Simulation summary

Crystal  Space group  Functional  Unit-cell volume [Å³]  Number of formula units Z
monoclinic Ba1 O4 Pd2  P21/m  MACE-MPA-0 (machine-learned potential)  208.5  2